compound & space group & method & remark & result \\
\hline
RuNiCu$_6$Rh$_4$ & P$\bar{1}$ & PBEsol & - & volume of the conventional unit cell 147.6 Å³; number of formula units Z 1 \\
MgGa2SiAs4 & I-42m & MACE-MPA-0 (machine-learned potential) & - & volume of the unit cell (Z = 2) 382.7 Å³ \\
2H-tin(IV) sulfide & - & B3LYP & it relaxed far from the starting structure & cell volume V 107.0 Å³; number of formula units Z 1 \\
trimagnesium dibismuthide & Pn$\bar{3}$m & MACE-MPA-0 (machine-learned potential) & - & cell volume V (Z = 2) 326.6 Å³ \\
W$_2$ZrC & P6$_3$/mmc & PBEsol & - & volume of the conventional unit cell (8 atoms) 117.8 Å³ \\
orthorhombic Zn$_2$BaAs$_2$ & - & r²SCAN+D3 & - & unit cell volume 453.6 Å³; number of atoms in the cell 20; volume per atom 22.68 Å³ \\
Pb2Mg2SeSTe2 & Pm & HSE06 & - & volume of the conventional unit cell 216.7 Å³; number of formula units Z 1 \\
LaFe2AsN & Cmcm & MACE-MPA-0 (machine-learned potential) & - & cell volume (20 atoms) 289.1 Å³ \\